Computed values

Calculations on ytterbium monotelluride [F4̄3m, No. 216] with r2SCAN+rVV10 yield a unit cell volume (8 atoms) of 340.6 Å³ and a volume per atom of 42.58 Å³.
With GGA-PBEsol, we obtain for Co₃Pt [P4/mmm, No. 123] a unit cell volume (Z = 1) of 46.95 Å³.
Calculations on Sr₉LaNi₅O₂₀ [Imm2, No. 44] with r²SCAN yield a cell volume (Z = 2) of 889.0 Å³.
With GGA-PBEsol, we obtain for Ge₃Si₁₁ [R3m, No. 160] a conventional cell volume (hexagonal axes, 42 atoms) of 863.1 Å³ and a volume per atom of 20.55 Å³.
Calculations on Ti₆RhCu [I4/mmm, No. 139] with PET-MAD-S 1.6 (machine-learned potential) yield a unit cell volume of 252.8 Å³, a number of atoms in the cell of 16 and a volume per atom of 15.80 Å³.
Calculations on Fe₅Co₄Ni [P4/mmm, No. 123] with EAM (force field) yield a unit cell volume (Z = 1) of 114.0 Å³.
With SCAN+rVV10, we obtain for AlB2-type MgB2 [P6/mmm] a cell volume (3 atoms) of 28.33 Å³.
Calculations on Rh5Pd [P4/mmm] with r²SCAN yield a volume of the unit cell (6 atoms) of 83.52 Å³.